Within LDA, Al3Ru (P6_3/mmc) is found to have a cell volume V of 119.5 Å³ and a number of formula units Z of 2.

Within r²SCAN, Au2Ta3 (I4/mmm) is found to have a cell volume V of 175.5 Å³ and a number of atoms in the cell of 10.

Within SCAN, Cu4CaSbAs (Cmmm) is found to have a cell volume V of 462.9 Å³ and a number of atoms in the cell of 28.

Si-III was studied in WC, where its cell volume V equals 293.7 Å³ and its number of atoms in the cell equals 16.

β-MgAgSb was studied in PET-OMat-S (machine-learned potential), where its cell volume V equals 137.0 Å³ and its number of atoms in the cell equals 6.

SnZrSr2O6 (I4/m) was studied in MACE-MPA-0 (machine-learned potential), where its cell volume V (20 atoms) equals 280.7 Å³.

Within PBEsol, Au5Ti (P-62m) is found to have a cell volume V of 100.0 Å³, a number of formula units Z of 1 and a volume per atom of 16.67 Å³.

Within r²SCAN, ReBiCs2O6 (R3m) is found to have a cell volume V (hexagonal axes, Z = 3) of 518.1 Å³.